- Hg2Cd4S3Se3 in P3m1: Stillinger-Weber (force field) unit cell volume 315.9 Å³, number of atoms in the cell 12
- C2 Hf4 Se1 Sn1 in P-6m2, no. 187: DFT-HSE06 volume of the conventional unit cell 132.7 Å³, number of formula units Z 1
- As1 Ga1 In1 P1 in Pmm2, no. 25: DFT-PBEsol conventional cell volume 287.6 Å³, number of atoms in the cell 12
- Mn2 Pt5 Zn1 in Pbam, no. 55: MACE-MPA-0 (machine-learned potential) cell volume (16 atoms) 239.9 Å³, volume per atom 14.99 Å³
- Zr10MoW in P-1: DFT-r2SCAN conventional cell volume 262.3 Å³, number of formula units Z 1
- In1 O2 V1 in R-3m, no. 166: DFT-r2SCAN (remark: doubtful: the cells may be in different spin or electronic states, so their differences needn't come from the stated change) unit cell volume (hexagonal axes, 12 atoms) 155.6 Å³, volume per atom 12.97 Å³
- Ag4 Br5 Li1 in I4/m, no. 87: vdW-DF-cx conventional cell volume 449.9 Å³, number of atoms in the cell 20
- O4 Si1 Ti1 in Pmma, no. 51: DFT-PBE cell volume 249.5 Å³, number of atoms in the cell 12
- F6 Mn1 Pt1 in R-3, no. 148: DFT-PBEsol unit-cell volume (hexagonal axes) 332.3 Å³, number of atoms in the cell 24
- HfZrPt6 in R-3m: DFT-r2SCAN unit cell volume (hexagonal axes) 776.6 Å³, number of atoms in the cell 48, volume per atom 16.18 Å³
- Be8 Mn3 Ni5 in I4/mmm, no. 139: r2SCAN+rVV10 unit cell volume (Z = 2) 300.8 Å³
- Se2 Zr1 in Fm-3m, no. 225: PBE+D3(BJ) unit-cell volume (12 atoms) 277.7 Å³
- Co5 Ti4 W1 in P4/mmm, no. 123: DFT-PBEsol cell volume 125.9 Å³, number of formula units Z 1, volume per atom 12.59 Å³
- C1 N2 Ni1 in P-6m2, no. 187: DFT-PBEsol cell volume V (Z = 2) 74.10 Å³
- Bi2 Mg2 Sr1 in I4/mmm, no. 139: optB88-vdW unit cell volume (10 atoms) 309.2 Å³, volume per atom 30.92 Å³
- O2 Rb5 in C2/c, no. 15: r2SCAN+rVV10 unit cell volume (Z = 4) 1121 Å³
- Ga1 Se2 in P1, no. 1: PET-OMat-S (machine-learned potential) unit cell volume (Z = 2) 164.3 Å³, volume per atom 27.38 Å³
- NpOs2 in Fd-3m: DFT (LDA) volume of the unit cell 403.9 Å³, number of atoms in the cell 24
- Fe1 P1 Sc1 in Pnma, no. 62: DFT-r2SCAN conventional cell volume (12 atoms) 173.4 Å³
- Au1 Hf1 In1 in F-43m, no. 216: PET-OMat-S (machine-learned potential) cell volume V (Z = 4) 269.7 Å³, volume per atom 22.48 Å³
- As1 Cd1 Cl1 Zn1 in R3m, no. 160: r2SCAN+rVV10 volume of the unit cell (hexagonal axes, Z = 3) 305.8 Å³
- Ru1 Tc1 Ti2 in Fm-3m, no. 225: DFT-r2SCAN volume of the conventional unit cell 233.0 Å³, number of atoms in the cell 16
- Cd1 Pb1 S1 Te1 in R3m, no. 160: DFT-r2SCAN conventional cell volume (hexagonal axes, 24 atoms) 837.0 Å³, volume per atom 34.88 Å³
- Mo1 Ta3 W2 in P3m1, no. 156: DFT-PBEsol unit cell volume 98.62 Å³, number of formula units Z 1
- 1T-TiSe2 in P-3m1: vdW-DF-cx unit-cell volume 64.85 Å³, number of formula units Z 1, volume per atom 21.62 Å³
- AlInMnNi in P4/mmm: DFT-PBE cell volume V 116.8 Å³, number of atoms in the cell 8
- Ba3 Ge1 S5 in Pnma, no. 62: DFT-PBEsol unit cell volume (36 atoms) 960.5 Å³, volume per atom 26.68 Å³
- chalcopyrite-type CuPN2: DFT-r2SCAN unit cell volume 153.1 Å³, number of atoms in the cell 16
- β-SbO2 in C2/c: DFT-r2SCAN unit cell volume 309.1 Å³, number of atoms in the cell 24, volume per atom 12.88 Å³
- Cs2TeI6 in Fm-3m: DFT-PBEsol unit-cell volume (36 atoms) 1564 Å³
- Mo2 Nb3 Ti2 in C2/m, no. 12: DFT-r2SCAN unit-cell volume 236.7 Å³, number of formula units Z 2
- Mg1 O6 Pt1 Te1 in P312, no. 149: r2SCAN+rVV10 cell volume 109.4 Å³, number of atoms in the cell 9, volume per atom 12.16 Å³